Computed values

crystal  space group  method  result
YB4  P4/mbm  r2SCAN  unit cell volume 202.7 Å³; number of formula units Z 4
C12H24N2S2  P-1  PET-OMat-S+D3(BJ) (machine-learned potential)  unit cell volume 354.1 Å³; number of formula units Z 1
La2NiAu2  C2/m, no. 12  r2SCAN  unit cell volume (20 atoms) 484.1 Å³; volume per atom 24.20 Å³
Ba4Bi2Se  I4/mmm  r2SCAN  unit cell volume 663.5 Å³; number of atoms in the cell 14; volume per atom 47.39 Å³
ordered Cd0.5Mg0.5S0.5Te0.5  R3m, no. 160  PET-OMat-S (machine-learned potential)  unit cell volume (hexagonal axes, 12 atoms) 354.3 Å³
Sc2ZnAl3  Fmmm, no. 69  r2SCAN  unit cell volume 862.1 Å³; number of atoms in the cell 48
L12 lanthanum tristannide  Pm-3m, no. 221  HSE12s  unit cell volume (4 atoms) 110.2 Å³
W2MoIrO8  Cmm2, no. 35  r2SCAN  unit cell volume (24 atoms) 267.5 Å³
TlHf2S4  P2/c, no. 13  r2SCAN  unit cell volume (Z = 2) 360.2 Å³
Gd3SbO7  Cmcm, no. 63  PBE+U  unit cell volume (Z = 4) 620.8 Å³
Cs2MgSnTe4  I-42m  r2SCAN  unit cell volume (16 atoms) 645.6 Å³; volume per atom 40.35 Å³
Fe3Co4Ga  Im-3m, no. 229  r2SCAN  unit cell volume (16 atoms) 183.5 Å³
MgIn10Se10S6  Cm, no. 8  r2SCAN  unit cell volume 1393 Å³; number of formula units Z 2
ScRh2H3  Imm2  r2SCAN  unit cell volume (12 atoms) 115.8 Å³
Zr5Se4  I4/m, no. 87  PBEsol  unit cell volume 385.4 Å³; number of formula units Z 2
Ca2Pt3Cu  R-3m, no. 166  mBEEF  unit cell volume (hexagonal axes, Z = 3) 321.4 Å³
Hf2Mo3Si4  Pnma  r2SCAN  unit cell volume (Z = 4) 553.0 Å³; volume per atom 15.36 Å³
BiInSe2Te  R3m, no. 160  PBE+D3(BJ)  unit cell volume (hexagonal axes) 427.6 Å³; number of atoms in the cell 15; volume per atom 28.51 Å³
La3Mg2Be2Si4  Pmmm  r2SCAN  unit cell volume 230.4 Å³; number of formula units Z 1; volume per atom 20.95 Å³
Co3Ag2Cu  P3m1, no. 156  PBE  unit cell volume 162.1 Å³; number of atoms in the cell 12
AlSb  I-4m2  PBE  unit cell volume 93.78 Å³; number of formula units Z 2
Nb3W5  Cmmm, no. 65  PBEsol  unit cell volume (16 atoms) 260.2 Å³
Lu8Zr2V2Mo3Fe15  R-3m, no. 166  r2SCAN  unit cell volume (hexagonal axes, Z = 3) 1465 Å³; volume per atom 16.28 Å³
CaUO3  Pmma, no. 51  r2SCAN+U  unit cell volume 156.6 Å³; number of formula units Z 2
C7H4NiO2S7  C2/c  vdW-DF-cx  unit cell volume (84 atoms) 1193 Å³
LaY2Cu4Ga2  C2/m, no. 12  r2SCAN  unit cell volume (Z = 2) 350.5 Å³
Cd2AgIn  F-43m, no. 216  PET-OMat-S (machine-learned potential)  unit cell volume 358.6 Å³; number of formula units Z 4
L21 TiPd2In  -  HSE06  unit cell volume 261.8 Å³; number of formula units Z 4
SnO  Pmn21  r2SCAN+rVV10  unit cell volume 76.08 Å³; number of atoms in the cell 4
LaRuPbSi  P21/m, no. 11  PBEsol  unit cell volume (8 atoms) 175.0 Å³; volume per atom 21.87 Å³
chalcopyrite zinc tin diphosphide  I-42d, no. 122  vdW-DF3-opt2  unit cell volume (Z = 4) 364.2 Å³; volume per atom 22.76 Å³
Si5Ge7  Cm, no. 8  PBEsol  unit cell volume 519.9 Å³; number of formula units Z 2